| formula | symmetry | method | result |
|---|---|---|---|
| GaAl3 | Cmmm | DFT (r2SCAN) | unit-cell volume 129.1 Å³; number of formula units Z 2 |
| LaYAl2O6 | I-42m | DFT (PBE) | conventional cell volume (20 atoms) 214.9 Å³ |
| LuScAl2O6 | P4/mmm | PBEsol+U | unit cell volume (10 atoms) 95.28 Å³; volume per atom 9.528 Å³ |
| InS | P63/mmc | PET-MAD-S 1.6+D3(BJ) (machine-learned potential) | unit cell volume 210.8 Å³; number of atoms in the cell 8 |
| ScNbO4 | C2/m | SevenNet-l3i5 (machine-learned potential) | unit cell volume (24 atoms) 340.7 Å³; volume per atom 14.19 Å³ |
| Fe2AlO4 spinel | Fd-3m | DFT (PBEsol) | unit cell volume (Z = 8) 563.4 Å³ |
| BaSn | P63/mmc | DFT (r2SCAN) | unit cell volume 174.6 Å³; number of atoms in the cell 4 |
| Y2CuGa | Fm-3m | DFT (r2SCAN) | unit cell volume 351.6 Å³; number of formula units Z 4 |
| Th2AsS | P4/mmm | DFT (r2SCAN) | volume of the conventional unit cell (Z = 1) 101.6 Å³; volume per atom 25.39 Å³ |
| SnGe3Se3S | Amm2 | BEEF-vdW | conventional cell volume 401.0 Å³; number of formula units Z 2; volume per atom 25.07 Å³ |
| Ti6Bi2N | P-3m1 | DFT (r2SCAN) | unit cell volume 150.7 Å³; number of atoms in the cell 9 |
| Hf4SnS3Se7 | P3m1 | rev-vdW-DF2 | cell volume V (Z = 1) 363.7 Å³ |
| Zr2Ag2Ga3Sn | Fmmm | DFT (r2SCAN) | unit-cell volume (Z = 4) 589.9 Å³ |
| Tb2Ni2Zn | Immm | DFT (r2SCAN) | unit cell volume (10 atoms) 181.5 Å³ |
| VSn2 | Fddd | DFT (r2SCAN) | unit cell volume (Z = 16) 965.8 Å³ |
| rock-salt GeSe | - | MACE-MPA-0 (machine-learned potential) | volume of the conventional unit cell (Z = 4) 181.5 Å³; volume per atom 22.69 Å³ |
| HfZrPd4 | F-43m | HSEsol | unit cell volume 400.0 Å³; number of formula units Z 4 |
| NaNbF6 | Fm-3m | DFT (r2SCAN) | volume of the unit cell (32 atoms) 582.7 Å³ |
| CaMg5Bi4 | P-3m1 | DFT (r2SCAN) | cell volume V (10 atoms) 290.2 Å³; volume per atom 29.02 Å³ |
| NaMn2CrO6 | P63/mcm | r²SCAN+U | cell volume (Z = 2) 248.6 Å³ |
| ScRhSe | F-43m | r²SCAN0 | volume of the conventional unit cell 217.4 Å³; number of formula units Z 4 |
| MoFe3Si2 | P4/mmm | GAM | unit cell volume (Z = 1) 65.69 Å³ |
| Cs3AuC4 | R-3m | hybrid DFT (HSE06) | volume of the conventional unit cell (hexagonal axes, Z = 3) 763.0 Å³; volume per atom 31.79 Å³ |
| Sr2Cu | I4/mmm | DFT (PBEsol) | volume of the conventional unit cell 198.6 Å³; number of formula units Z 2 |
| EuGe(BO3)2 | R-3 | DFT (r2SCAN) | volume of the conventional unit cell (hexagonal axes, 30 atoms) 324.3 Å³ |
| Ti3AlC | Pm-3m | DFT (r2SCAN) | volume of the conventional unit cell 72.35 Å³; number of atoms in the cell 5; volume per atom 14.47 Å³ |
| Mn3Sn | P63/mmc | LAK | conventional cell volume 143.8 Å³; number of formula units Z 2; volume per atom 17.97 Å³ |
| Ca3Cu2Pb2As4 | P-3m1 | DFT (r2SCAN) | volume of the conventional unit cell 267.9 Å³; number of atoms in the cell 11; volume per atom 24.35 Å³ |
| WAlS4 | Cmmm | DFT (PBEsol) | unit cell volume 223.1 Å³; number of formula units Z 2; volume per atom 18.59 Å³ |
| Ba2LaO3 | Immm | DFT (r2SCAN) | cell volume V (Z = 2) 234.7 Å³ |
| Bi4P2Se3 | P-3m1 | PET-MAD-S 1.6+D3(BJ) (machine-learned potential) | conventional cell volume (Z = 1) 240.2 Å³; volume per atom 26.69 Å³ |
| SrPtAl4Ge2 | P4/mmm | DFT (r2SCAN) | unit cell volume 154.2 Å³; number of formula units Z 1; volume per atom 19.27 Å³ |